First-principles data

Eliashberg theory (on r2SCAN's linear response, with PBEsol's spin-orbit correction) predicts that Sr2GaIrAsO3 in #129 (spin-orbit: if heavy) has a coherence length without defects in r2SCAN, with any correction for spin-orbit coupling of 77 nm, a spread of the superconducting gap over the Fermi surface in r2SCAN, with any correction for spin-orbit coupling of 28 % and a product of λ and the phonons' mean square energy in r2SCAN, with any correction for spin-orbit coupling of 210 meV².